DFT results

Crystal & Symmetry & Case & Functional & Result \\
\hline
monoclinic ZrTe2S6 & C2/m & biaxially strained by -2% in the (001) plane & HSE06+D3(BJ) & frequency of the lowest Γ-point optical mode (negative values denote imaginary frequencies) -77.75 cm^-1 \\
rhombohedral MgCdS2 (magnesium cadmium sulfide) & R3m & pressure: 3 GPa & DFT-r2SCAN & frequency of the lowest Γ-point optical mode (negative values denote imaginary frequencies) 59.18 cm^-1; κl,avg (300 K) 10.59 W m⁻¹ K⁻¹; phonon thermal conductivity perpendicular to the c-axis at 300 K 12.03 W m⁻¹ K⁻¹; phonon thermal conductivity along the c-axis at 300 K 7.718 W m⁻¹ K⁻¹; orientation-averaged phonon thermal conductivity at 300 K for isotopically pure material 10.92 W m⁻¹ K⁻¹ \\